DFT results

formula; space group; method; result
TaNbCSn; P-3m1, #164; PBEsol; conventional cell volume (Z = 2) 123.7 Å³
zinc-blende BeS; F-43m; r2SCAN; "conventional cell volume 115.7 Å³; number of atoms in the cell 8"
Se; C2/m, #12; LDA; "conventional cell volume (6 atoms) 134.8 Å³; volume per atom 22.47 Å³"
NiTeSe; Pmn2_1, #31; r2SCAN+SOC; "conventional cell volume 121.7 Å³; number of formula units Z 2; volume per atom 20.28 Å³"